{"formula": "AgZnIn3", "sg": "P2_1/m", "xc": "DFT-r2SCAN", "Ag-4d N(EF) per eV per Ag atom": 0.043, "Zn-3d N(EF) per eV per Zn atom": 0.009, "In-5s N(EF) per eV per In atom": 0.097, "In-5p N(EF) per eV per In atom": 0.33}
{"formula": "Hf6RhIr5", "sg": "C2/m", "xc": "DFT-r2SCAN", "Hf-5d N(EF) per eV per Hf atom": 0.37, "Rh-4d N(EF) per eV per Rh atom": 0.27, "Ir-5d N(EF) per eV per Ir atom": 0.16}